Computed values

formula	system	theory	remark	HSE06 energy separation between the deepest defect level and the nearest band edge [eV]	P donor level below the conduction band minimum (HSE06) [eV]
hexagonal-diamond germanium	P on a lattice site (P_Ge)	a hydrogen-like model (on r2SCAN's band mass)	a hydrogen-like estimate	0.01	0.01